Calculated properties

Crystal, Symmetry, Functional, Result
NiZnGe, I4/mmm, r²SCAN, nearest-neighbour Ni–Ge distance 2.42 angstrom; nearest-neighbour Ni–Zn distance 2.43 angstrom
AuSb2P, Pmm2, r²SCAN, nearest-neighbour Sb–P distance 2.58 angstrom; nearest-neighbour Au–Sb distance 2.81 angstrom
La8Ir3PdAu4, R-3m, r²SCAN, nearest-neighbour La–Ir distance 2.90 angstrom; nearest-neighbour La–Pd distance 2.99 angstrom; nearest-neighbour La–Au distance 3.11 angstrom
Sr2CuO2(CO3), I-42m, r2SCAN+U, nearest-neighbour C–O distance 1.29 angstrom; nearest-neighbour Cu–O distance 1.93 angstrom; nearest-neighbour Sr–O distance 2.55 angstrom
PtAgSb, F-43m, r²SCAN, nearest-neighbour Pt–Ag distance 2.73 angstrom; nearest-neighbour Pt–Sb distance 2.73 angstrom
Ni9CuAl2, P4/mmm, r²SCAN, nearest-neighbour Ni–Cu distance 2.48 angstrom; nearest-neighbour Ni–Ni distance 2.48 angstrom; nearest-neighbour Ni–Al distance 2.49 angstrom
Rb8Zr6GeBr20, Fm-3m, r2SCAN+rVV10, nearest-neighbour Zr–Ge distance 2.49 angstrom; nearest-neighbour Zr–Br distance 2.78 angstrom; nearest-neighbour Rb–Br distance 3.13 angstrom
MoPd2Pt3, Cmmm, r²SCAN, nearest-neighbour Mo–Pd distance 2.72 angstrom; nearest-neighbour Pd–Pt distance 2.73 angstrom; nearest-neighbour Pt–Pt distance 2.74 angstrom
YMn2Al5, I4/mmm, r²SCAN, nearest-neighbour Mn–Al distance 2.59 angstrom; nearest-neighbour Y–Al distance 2.89 angstrom
Tl2AgCrS4, C2/c, r2SCAN+rVV10, nearest-neighbour Cr–S distance 2.14 angstrom; nearest-neighbour Ag–S distance 2.53 angstrom; nearest-neighbour Tl–S distance 3.03 angstrom
Na3Cu2IrO6, C2/m, r²SCAN, nearest-neighbour Ir–O distance 2.02 angstrom; nearest-neighbour Cu–O distance 2.06 angstrom; nearest-neighbour Na–O distance 2.34 angstrom
PbMo6Se8, R-3, r²SCAN, nearest-neighbour Mo–Se distance 2.51 angstrom; nearest-neighbour Pb–Se distance 2.93 angstrom